{"formula": "orthorhombic BiSb₃Se₆", "sg": "Pmn2₁, #31", "xc": "PET-OMat-S+D3(BJ) (machine-learned potential)", "cell volume [Å³]": 531.9, "number of atoms in the cell": 20}
{"formula": "Cu2O", "sg": "Pn-3m", "xc": "r²SCAN", "cell volume (Z = 2) [Å³]": 76.56}
{"formula": "orthorhombic Au₂V", "sg": "Immm, #71", "xc": "PET-OMat-S (machine-learned potential)", "remark": "not the ground state; doubtful: it relaxed to a cell whose proportions differ from the given one's by over 8%", "cell volume [Å³]": 100.5, "number of formula units Z": 2, "volume per atom [Å³]": 16.75}
{"formula": "monoclinic Zn₃Cd₂TeSSe₃", "sg": "Pm, #6", "xc": "N12", "cell volume [Å³]": 503.1, "number of formula units Z": 2, "volume per atom [Å³]": 25.15}
{"formula": "hexagonal ZnRbAs", "sg": "P6₃/mmc, #194", "xc": "r²SCAN+rVV10", "cell volume (6 atoms) [Å³]": 166.6}
{"formula": "tetragonal FeSr₂O₄", "sg": "P4/nmm, #129", "xc": "r²SCAN+U+rVV10", "cell volume [Å³]": 198.4, "number of atoms in the cell": 14}
{"formula": "orthorhombic SnCrO₄", "sg": "Cmmm, #65", "xc": "SOGGA", "cell volume [Å³]": 129.1, "number of formula units Z": 2, "volume per atom [Å³]": 10.76}
{"formula": "trigonal Al₂TiSr₂BaO₉", "sg": "P3̄m1, #164", "xc": "GGA-PBEsol", "cell volume (Z = 1) [Å³]": 172.5}
{"formula": "orthorhombic Al₄NiRu₃", "sg": "Cmmm, #65", "xc": "GGA-PBEsol", "cell volume (Z = 2) [Å³]": 205.8, "volume per atom [Å³]": 12.86}
{"formula": "tetragonal PdKCsH₄", "sg": "I4̄m2, #119", "xc": "GGA-PBEsol", "cell volume [Å³]": 299.3, "number of formula units Z": 2}
{"formula": "rhombohedral BiPb₄", "sg": "R3̄m, #166", "xc": "r²SCAN", "cell volume (hexagonal axes, 15 atoms) [Å³]": 470.7}
{"formula": "tetragonal Cu₄NiCo", "sg": "P4/mmm, #123", "xc": "SevenNet-l3i5 (machine-learned potential)", "cell volume (6 atoms) [Å³]": 69.48, "volume per atom [Å³]": 11.58}
{"formula": "trigonal MoTa₄N₄Cl₄", "sg": "P3m1, #156", "xc": "rev-vdW-DF2", "cell volume (Z = 1) [Å³]": 217.5, "volume per atom [Å³]": 16.73}
{"formula": "monoclinic MnNaF₄", "sg": "P2₁/c, #14", "xc": "GGA-PBE", "cell volume [Å³]": 163.8, "number of formula units Z": 2}
{"formula": "MnRu2As", "sg": "Fm-3m", "xc": "r²SCAN", "cell volume (Z = 4) [Å³]": 215.7, "volume per atom [Å³]": 13.48}
{"formula": "monoclinic (NH₄)₂B₄O₇·H₂O", "sg": "Cc, #9", "xc": "r²SCAN+rVV10", "cell volume [Å³]": 870.7, "number of atoms in the cell": 96}
{"formula": "Si2N2O", "sg": "Cmc21", "xc": "PET-MAD-S 1.6 (machine-learned potential)", "cell volume (20 atoms) [Å³]": 238.1, "volume per atom [Å³]": 11.90}
{"formula": "monoclinic Sn₄Sc₃Ba₂", "sg": "P2₁/c, #14", "xc": "r²SCAN", "cell volume (18 atoms) [Å³]": 532.6}
{"formula": "cubic perovskite SrSiO₃", "xc": "HSE", "cell volume (5 atoms) [Å³]": 48.60}
{"formula": "hexagonal SnNaP", "sg": "P6₃mc, #186", "xc": "rev-vdW-DF2", "cell volume (6 atoms) [Å³]": 153.4, "volume per atom [Å³]": 25.57}
{"formula": "In2Ga6AsPBi6", "sg": "Imm2", "xc": "r²SCAN", "cell volume [Å³]": 980.6, "number of atoms in the cell": 32, "volume per atom [Å³]": 30.64}
{"formula": "hexagonal AlAuSr", "sg": "P6₃/mmc, #194", "xc": "r²SCAN", "cell volume [Å³]": 156.3, "number of formula units Z": 2}
{"formula": "Nb3Rh4Zn", "sg": "Pmma", "xc": "r²SCAN", "cell volume [Å³]": 242.1, "number of atoms in the cell": 16, "volume per atom [Å³]": 15.13}
{"formula": "ScMoB4", "sg": "P6/mmm", "xc": "r²SCAN", "cell volume [Å³]": 55.20, "number of formula units Z": 1}